{"formula": "V2RhC", "sg": "R3m, no. 160", "xc": "r2SCAN", "cell volume V (hexagonal axes) [Å³]": 136.4, "number of formula units Z": 3}
{"formula": "PtGeS", "sg": "Pmn21", "xc": "r2SCAN", "cell volume V (6 atoms) [Å³]": 106.0}
{"formula": "TiMo3", "sg": "Cmmm, no. 65", "xc": "EAM (force field)", "cell volume V [Å³]": 128.3, "number of atoms in the cell": 8, "volume per atom [Å³]": 16.04}
{"formula": "CaLa2CuAl3Ge2", "sg": "Amm2, no. 38", "xc": "PET-OMat-S (machine-learned potential)", "cell volume V [Å³]": 396.5, "number of formula units Z": 2, "volume per atom [Å³]": 22.03}
{"formula": "Sc2O2Te", "sg": "I4/mmm, no. 139", "xc": "MACE-MPA-0 (machine-learned potential)", "cell volume V [Å³]": 163.2, "number of atoms in the cell": 10}
{"formula": "Ba2Bi3", "sg": "Immm, no. 71", "xc": "r2SCAN", "cell volume V (10 atoms) [Å³]": 393.6, "volume per atom [Å³]": 39.36}
{"formula": "AgNiCoPdO4", "sg": "P2/m, no. 10", "xc": "r2SCAN", "cell volume V (Z = 1) [Å³]": 86.08}
{"formula": "SbOBr", "sg": "Cmcm, no. 63", "xc": "r²SCAN+D4", "cell volume V (Z = 4) [Å³]": 282.4}
{"formula": "Y2Ni4CuP3", "sg": "P-4m2, no. 115", "xc": "r2SCAN", "cell volume V (Z = 1) [Å³]": 141.0, "volume per atom [Å³]": 14.10}
{"formula": "MgV4GaC2", "sg": "P-6m2, no. 187", "xc": "r²SCAN+SOC", "cell volume V (Z = 1) [Å³]": 99.90}
{"formula": "RbKPtH2", "sg": "R3m, no. 160", "xc": "LDA", "cell volume V (hexagonal axes) [Å³]": 363.9, "number of atoms in the cell": 15, "volume per atom [Å³]": 24.26}
{"formula": "Ga2Si2O7", "sg": "C2/m, no. 12", "xc": "SevenNet-l3i5 (machine-learned potential)", "cell volume V (Z = 2) [Å³]": 236.2}